DFT results

formula & space group & theory & result \\
\hline
triclinic C14H14CdCl2N2O & P-1 & r2SCAN+rVV10 shifted to the HSE06 gap & lowest photon energy with direct absorption coefficient α_dir ≥ 10 μm⁻¹ 2.93 eV; direct-transition absorption coefficient α(589 nm) 0.00 per μm; ideal solar conversion efficiency of a 0.5 micron thick PV cell without phonon-assisted absorption 6.7 % \\
Na(NO3)2(O2) & P-1 & r2SCAN+rVV10 shifted to the HSE06 gap & lowest photon energy with direct absorption coefficient α_dir ≥ 10 μm⁻¹ 0.78 eV; direct-transition absorption coefficient α(589 nm) 0.067 per μm \\
Rb4Pa3NpO12 & Im-3m & r2SCAN shifted to the HSE06 gap & lowest photon energy with direct absorption coefficient α_dir ≥ 10 μm⁻¹ 5.28 eV; direct-transition absorption coefficient α(589 nm) 0.00 per μm; ideal solar conversion efficiency of a 0.5 micron thick PV cell without phonon-assisted absorption 0.0 % \\
orthorhombic AgPd2F11 & Ibam & r2SCAN+rVV10 shifted to the HSE06 gap & lowest photon energy with direct absorption coefficient α_dir ≥ 10 μm⁻¹ 1.08 eV; ideal solar conversion efficiency of a 0.5 micron thick PV cell without phonon-assisted absorption 29.1 % \\